{"compound": "Zn7Mn6", "space_group": "R-3m", "method": "HSE06 hybrid DFT", "remark": "not the ground state", "electronic density of states near the Fermi level (within about 0.4 eV) [states/eV per atom]": 0.375, "spin polarisation near the Fermi level [%]": -53.51, "max. atomic spin moment ms [μB]": 4.471}
{"compound": "titanium(III) chloride (TiCl3)", "space_group": "C2/c", "system": "(001)-oriented surface, top layer 3 Cl, then 2 Ti, pattern: 1 of 2 that end so", "method": "r²SCAN+U+rVV10", "sphere-integrated magnetic moment of the topmost titanium atoms [μB]": 0.82}
{"compound": "Ti5NbC6", "space_group": "P-3m1", "method": "r²SCAN+SOC", "average volume per atom [A^3/atom]": 10}
{"compound": "Mg3Ni4Ge4", "space_group": "Immm", "method": "r2SCAN meta-GGA", "interband contribution to ε2 at 0.5 eV": 37, "interband contribution to ε2 at 0.75 eV": 39, "interband contribution to ε2 at 1 eV": 29, "interband contribution to ε2 at 1.25 eV": 21, "interband contribution to ε2 at 1.5 eV": 20, "interband contribution to ε2 at 2 eV": 18}